- tetragonal MgNb6In2 in I4/mmm, spin-orbit: if heavy: isotropic Eliashberg theory in r²SCAN superconducting temperature by isotropic Eliashberg theory 5.0 K
- rhombohedral In12SnBi7 in R-3: r²SCAN+rVV10 states at the Fermi level 0.41 per eV per atom
- orthorhombic Rh2SnBi in Pmc2_1: r²SCAN states at Fermi level with spin-orbit coupling 0.22 per eV per atom
- monoclinic Cu2Ta3NbO11 in C2/c: r²SCAN net magnetic moment 0.00 μB/atom
- monoclinic Ba3SnP3 in P2_1/c, (0 1 0) surface, Ba-terminated, with P beneath, from the bulk band edges: r²SCAN+rVV10 surface ionization energy 2.58 eV
- ZrB2 on CdS(10-10): r²SCAN with HSE06 band edges (remark: this method failed a lab check: a barrier's change between two contacts on one III–V crystal; this method failed a lab check: a barrier's change between two nitrides or other such compounds on Si or Ge) electron barrier 0.592 eV, hole barrier 1.57 eV
- rhombohedral Rb2Cd(SeO3)2 in R-3m: r²SCAN electron mass (in the ab plane) 0.56 m_e, electron mass (along c) 1.7 m_e
- monoclinic BaCaCrF7 in P2/c: r²SCAN+U mean on site force constant (Ba) 90 N/m, mean on site force constant (Ca) 141 N/m, mean on site force constant (Cr) 487 N/m, mean on site force constant (F) 115 N/m
- cubic Ca6ZrO8 in Fm-3m: r²SCAN lattice thermal conductivity in its best direction at 300 K by the Boltzmann equation in r2SCAN 7.47 W/(m K), rise in the lattice thermal conductivity in r2SCAN at 300 K with one isotope of each element 1.08 %
- monoclinic ordered LaTe0.25Se0.25S0.5 in P2/m: r²SCAN+rVV10 mean Bader charge (La) 1.53 e, mean Bader charge (Te) -1.38 e, mean Bader charge (Se) -1.45 e, mean Bader charge (S) -1.64 e
- tetragonal La2Rh3ZnGa4 in P-4m2: r²SCAN mean Bader charge (La) 1.58 e, mean Bader charge (Rh) -1.10 e, mean Bader charge (Zn) -0.12 e, mean Bader charge (Ga) 0.06 e
- triclinic C10H26Cl2N6NiO8 in P-1: r²SCAN+rVV10 other spins edge below the valence band top 0.23 eV, other spins edge above the conduction band bottom 0.06 eV
- tetragonal ordered Sr0.5Ca0.5Se in P4/nmm, missing selenium atom, site 2c at 0.25 0.25 0.38, in the growth that favours it most: r²SCAN+rVV10 with HSE06 band edges (remark: further charges may be stable) formation energy with Fermi level in mid gap -0.44 eV
- monoclinic Cs3TlV2Cl9 in C2/m: r²SCAN+U+rVV10 shifted to the HSE06 gap theoretical onset above band gap 0.00 eV, onset of direct absorption at 10 per μm 0.76 eV
- ZnNiPuO6 in C2/c: r²SCAN+U net magnetic moment 0.00 μB/atom
- orthorhombic LaCrSi in Pnma: r²SCAN + spin-orbit coupling orbital moments (spins along b, Cr) -0.030 μB, orbital moments (spins along a, Cr) -0.027 μB